Calculated properties

Formula  Symmetry  Functional  Remark  Result
FeCo2Ir2  I4/mmm  r²SCAN  -  conventional cell volume (Z = 2) 127.7 Å³; volume per atom 12.77 Å³
C22H24O4  P-1  r2SCAN+rVV10  doubtful: the cell isn't fully relaxed  unit cell volume (100 atoms) 897.4 Å³
ScAlCO  R-3m  r²SCAN  -  unit cell volume (hexagonal axes, Z = 6) 278.4 Å³; volume per atom 11.60 Å³
Ni2Ge  Pnma  PBEsol  -  conventional cell volume (12 atoms) 137.5 Å³; volume per atom 11.46 Å³
Ti2TaN3  Immm  r2SCAN+D3(BJ)-ATM  -  volume of the conventional unit cell (12 atoms) 117.9 Å³
Ba4Mg(CN2)4F2  P21/c  r²SCAN  -  cell volume (Z = 2) 572.7 Å³
SiS2-type BeCl2  -  rev-vdW-DF2  -  cell volume V 259.5 Å³; number of formula units Z 4
ScAlO3  R3c  LDA  -  conventional cell volume (hexagonal axes, Z = 6) 283.4 Å³
WMo3O6  R3  r2SCAN+U  -  unit cell volume (hexagonal axes) 360.9 Å³; number of atoms in the cell 30
BaGa2Sn3  P6/mmm  PBEsol  -  unit cell volume 164.6 Å³; number of atoms in the cell 6
BaCaCdSb2  Cmc21  r²SCAN  -  conventional cell volume (20 atoms) 670.9 Å³
NaInO2  R-3m  r²SCAN  -  unit-cell volume (hexagonal axes) 148.3 Å³; number of atoms in the cell 12